Calculated properties

compound & space group & method & result \\
\hline
triclinic As₄Br₂Cl₄F₇K₃O & P1 & HSE06 hybrid DFT & conventional cell volume 543.5 Å³; number of formula units Z 1 \\
orthorhombic AgCo₂Zn₃ & Cmmm & r2SCAN meta-GGA & conventional cell volume 159.6 Å³; number of atoms in the cell 12 \\
orthorhombic AuLiO₂ & Cmcm & r2SCAN meta-GGA & conventional cell volume (Z = 4) 199.0 Å³ \\
Cs2AgInI6 & Fm-3m & r2SCAN meta-GGA & conventional cell volume 1688 Å³; number of atoms in the cell 40 \\
tetragonal Co₃Se₄Ti & P4̄ & r²SCAN+rVV10 & conventional cell volume (Z = 1) 168.4 Å³; volume per atom 21.05 Å³ \\
NbVO4 & Pna21 & r²SCAN+rVV10 & conventional cell volume (Z = 4) 259.7 Å³ \\
tetragonal Nb₄NiSi & P4/mcc & GGA-PBE & conventional cell volume (12 atoms) 193.2 Å³ \\
rhombohedral Al₂CaO₆Sn & R3 & r2SCAN meta-GGA & conventional cell volume (hexagonal axes) 308.5 Å³; number of formula units Z 3 \\
orthorhombic InO₄ScZn & Imma & r²SCAN+D3(BJ) & conventional cell volume 341.0 Å³; number of formula units Z 4; volume per atom 12.18 Å³ \\
In5As4Sb & R3m & HSE06 hybrid DFT & conventional cell volume (hexagonal axes) 893.3 Å³; number of formula units Z 3; volume per atom 29.78 Å³ \\
cubic BeN₂Sc₆Zn & Fm3̄m & r2SCAN meta-GGA & conventional cell volume (40 atoms) 667.6 Å³; volume per atom 16.69 Å³ \\
tetragonal HfS₂ (hafnium disulphide) & P4₂/mnm & PET-OMat-S (machine-learned potential) & conventional cell volume (6 atoms) 137.2 Å³ \\